cubic Hg4TeSe3 (No. 215) by r²SCAN+D3(BJ)-ATM => unit cell volume 244.8 Å³, number of formula units Z 1
rhombohedral Ba4N2HI (No. 166) by AM05 => unit cell volume (hexagonal axes, Z = 3) 660.5 Å³